With r2SCAN+rVV10, we obtain for C4H10CaN2O5 (space group P-1, No. 2) a distance between the nearest oxygen and hydrogen atoms of 0.98 Å, a distance between the nearest nitrogen and hydrogen atoms of 1.01 Å, a distance between the nearest carbon and hydrogen atoms of 1.09 Å, a distance between the nearest carbon and oxygen atoms of 1.26 Å and a distance between the nearest calcium and oxygen atoms of 2.37 Å.
With r2SCAN meta-GGA, we obtain for SrMn2Pt3 (space group P6/mmm, No. 191) a distance between the nearest manganese and platinum atoms of 2.62 Å and a distance between the nearest strontium and manganese atoms of 3.25 Å.
Calculations on BaLaMn2O5 (space group P4/mmm, No. 123) with r2SCAN+U yield a distance between the nearest manganese and oxygen atoms of 2.00 Å, a distance between the nearest lanthanum and oxygen atoms of 2.53 Å and a distance between the nearest barium and oxygen atoms of 2.83 Å.
Calculations on SrCaPtAg (space group F-43m, No. 216) with r2SCAN meta-GGA yield a distance between the nearest calcium and platinum atoms of 3.17 Å, a distance between the nearest strontium and silver atoms of 3.17 Å and a distance between the nearest strontium and platinum atoms of 3.17 Å.